| compound | symmetry | case | functional | remark | result |
|---|---|---|---|---|---|
| In2O3 | - | Sb migration by the interstitial mechanism, bixbyite, charge +3 | DFT-HSE06 | In r2SCAN a form with the displaced host atom further from the guest, or the host further rearranged, lies up to 0.4 eV below the lowest compact form; this method missed its lab check | migration barrier (in all three dimensions) 1.31 eV |
| scheelite-type LiBiF4 | - | hole carriers | HSE06 with spin–orbit coupling | - | Seebeck coefficient at 300 K (doping 1e+18 per cm³) 666 μV/K; Seebeck coefficient at 300 K (doping 1e+19 per cm³) 468 μV/K; Seebeck coefficient at 300 K (doping 1e+20 per cm³) 271 μV/K; Seebeck coefficient at 300 K (doping 1e+21 per cm³) 96 μV/K |
| Na3MnSiO4(BO3) | P21/m | - | r2SCAN+U | - | mean Bader basin volume (Na) 8.4 Å³; mean Bader basin volume (Mn) 6.8 Å³; mean Bader basin volume (Si) 2.8 Å³; mean Bader basin volume (B) 1.7 Å³; mean Bader basin volume (O) 15.6 Å³ |
| CaB4S7 | Pmn2_1, No. 31 | S interstitial (S_i) | r2SCAN with HSE06 band edges | - | emission width at 300 K (electron capture at charge +1) 0.45 eV |